Calculated properties

La3ScBi2Sb3 [P63/mcm] by r2SCAN+rVV10 → volumetric mass density 7.83 g/cc, energy above the lowest-energy combination of other phases 4 meV/atom, atomisation energy per atom 4.59 eV atom⁻¹, DOS at EF 0.29 per eV per atom
MnScO3 [Pnma] by r2SCAN+U → volumetric mass density 4.77 g/cc, energy above the lowest-energy combination of other phases 65 meV/atom; vs observed: MnScO3 (P63cm): density = 4350 kg/m³